Li2GeF6 (space group P42/mnm), Sb on Ge's site | r²SCAN with HSE06 band edges | (+/0) level relative to the valence band maximum 5.41 eV | (+/0) level's depth below the conduction band minimum 3.40 eV | (0/-) level relative to the valence band maximum 5.74 eV | (0/-) level's depth below the conduction band minimum 3.07 eV
monoclinic Hf3O3N2 (space group #8), S dopant on a N site, Wyckoff site 2a, x = 0.82, y = 0, z = 0.06 | r²SCAN with HSE06 band edges | (+/0) level relative to the valence band maximum 3.80 eV | (+/0) level's depth below the conduction band minimum 0.75 eV | (0/-) level relative to the valence band maximum 3.96 eV | (-/2-) level relative to the valence band maximum 4.19 eV
orthorhombic ordered Mg0.25Cd0.75O (space group #47), Cd vacancy, 1c site (0, 0, 0.5) | HSE06 (remark: further charges may be stable) | (2+/2-) level relative to the valence band maximum 0.10 eV | (2+/2-) level's depth below the conduction band minimum 1.19 eV
monoclinic C6H6NNaO3S (space group #14), F dopant on an O site, 4e (0.09, 0.24, 0.46) | DD-RSH-CAM | (+/-) level relative to the valence band maximum 3.18 eV | (+/-) level's depth below the conduction band minimum 2.78 eV
hexagonal Er3CuSnS7 (space group #173), vanadium dopant on a Sn site | HSE06 (remark: 4f levels left out) | (+/0) level relative to the valence band maximum 0.42 eV | (+/0) level's depth below the conduction band minimum 2.06 eV | (0/-) level relative to the valence band maximum 0.94 eV | (0/-) level's depth below the conduction band minimum 1.55 eV | (-/3-) level relative to the valence band maximum 2.30 eV | (-/3-) level's depth below the conduction band minimum 0.18 eV
tetragonal ZrO2 (space group #137), interstitial Ti atom | HSE06 (remark: further charges may be stable) | (4+/2+) level relative to the valence band maximum 3.37 eV | (4+/2+) level's depth below the conduction band minimum 2.34 eV | (2+/+) level relative to the valence band maximum 4.12 eV | (2+/+) level's depth below the conduction band minimum 1.60 eV | (+/0) level relative to the valence band maximum 4.40 eV | (+/0) level's depth below the conduction band minimum 1.32 eV
tetragonal MgHgZn2Se4 (space group #121), N dopant on a Se site | DD-RSH-CAM (remark: further charges may be stable) | (+/-) level relative to the valence band maximum 0.39 eV | (+/-) level's depth below the conduction band minimum 2.13 eV
orthorhombic SiS2 (space group Ibam), P on Si's site | r²SCAN+rVV10 with HSE06 band edges | (+/0) level relative to the valence band maximum 2.04 eV | (+/0) level's depth below the conduction band minimum 1.80 eV | (0/-) level relative to the valence band maximum 2.37 eV | (0/-) level's depth below the conduction band minimum 1.47 eV